Calculated properties

1. AgC2N3 (space group Pnma, No. 62), +3% biaxial (001) strain at constant perpendicular cell length: PBEsol ΔE vs. the undeformed cell 0.747 meV/atom, mean in-plane normal stress in the tension-positive convention 0.453 GPa
2. MgIr4Zn2Sn (space group P4/mmm): r2SCAN reflectance at a wavelength of 450 nm 47 %, reflectance at a wavelength of 550 nm 49 %, reflectance at a wavelength of 633 nm 48 %, reflectance at a wavelength of 650 nm 48 %